With hybrid DFT (HSE06), we obtain for Li3Ce2ZrSe6 (C2/m, No. 12) a computed E_g^dir of 0.49 eV.
With DFT (r2SCAN), we obtain for Y2Al3 (Cmce, No. 64) a L* value of 77, a color coordinate a* of 3, a CIE b* of 1 and a CIELAB chroma of 3.